Computed values

Sc2InN3 (I4/mmm); GGA-PBEsol; cell volume: 140.3 Å³; number of atoms in the cell: 12
AuCu3-type Ga3Lu; rev-vdW-DF2; cell volume: 73.36 Å³; number of formula units Z: 1